Within optB88-vdW, hexagonal Na3Sb is found to have a conventional cell volume of 232.1 Å³ and a number of atoms in the cell of 8.

Li5CoO4 (P2/c, #13) was studied in DFT (r2SCAN), where its conventional cell volume equals 154.8 Å³ and its number of atoms in the cell equals 20.

NbMoN2 (P-3m1, #164) was studied in DFT (r2SCAN), where its conventional cell volume equals 41.60 Å³, its number of atoms in the cell equals 4 and its volume per atom equals 10.40 Å³.

LiAgSc2Se4 (I-4, #82) was studied in PET-OMAD-S (machine-learned potential), where its conventional cell volume (16 atoms) equals 417.9 Å³.